DFT results

Within hybrid DFT (HSE06), Ge$_8$Se$_7$S in No. 2 is found to have a computed band gap with spin-orbit coupling of 1.40 eV. Within r²SCAN+rVV10, NdPdScTe$_3$ in No. 11 (remark: 4f levels left out) is found to have a computed band gap with spin-orbit coupling of 0.00 eV. Within hybrid DFT (HSE06), Y$_8$GeSi$_3$Te$_4$ in No. 166 is found to have a computed band gap with spin-orbit coupling of 0.00 eV. A random alloy of C0.933Sn0.067 in Fd-3m was studied in hybrid DFT (HSE06) (remark: Its mixing energy is beyond any such alloy's, so the calculation probably failed), where its computed band gap with spin-orbit coupling equals 3.23 eV. SmAuAl in No. 62 was studied in DFT (r2SCAN) (remark: 4f levels left out), where its computed band gap with spin-orbit coupling equals 0.00 eV. Within hybrid DFT (HSE06), a statistically disordered mixed crystal of Cd$_x$Zn$_{1-x}$GeP$_2$ (x = 0.25) in No. 122 is found to have a computed band gap with spin-orbit coupling of 1.90 eV, a computed least direct gap of 2.07 eV and a computed gap bowing of 0.15 eV. Within DFT (r2SCAN), Sc3PtN in Cmcm is found to have a computed band gap with spin-orbit coupling of 0.00 eV. Within DFT (r2SCAN), Sc$_2$Co$_3$Pt in No. 166 is found to have a computed band gap with spin-orbit coupling of 0.00 eV. Na$_4$Y$_3$ScO$_8$ in No. 166 was studied in hybrid DFT (HSE06), where its computed band gap with spin-orbit coupling equals 5.85 eV. Within DFT (r2SCAN), Mg2Ag7Sn2 in C2/m is found to have a computed band gap with spin-orbit coupling of 0.00 eV. GdPaRh$_2$ in No. 11 was studied in DFT (r2SCAN), where its computed band gap with spin-orbit coupling equals 0.00 eV. Within DFT (r2SCAN), CaAuCdIn in No. 36 is found to have a computed band gap with spin-orbit coupling of 0.00 eV.